Computed values

| crystal | symmetry | system | functional | thermoelectric power at 900 K and a carrier density of 1e+18 cm⁻³ [μV/K] | thermoelectric power at 900 K and a carrier density of 1e+19 cm⁻³ [μV/K] | thermoelectric power at 900 K and a carrier density of 1e+20 cm⁻³ [μV/K] | thermoelectric power at 900 K and a carrier density of 1e+21 cm⁻³ [μV/K] |
|---|---|---|---|---|---|---|---|
| ScSnSe3 | Cmc21 | holes | HSE06 + SOC | 4 | 4 | 3 | -3 |